Calculated properties

Co2FeGa (Fm-3m) / r²SCAN / magnetic moment per formula unit: 5.2 μB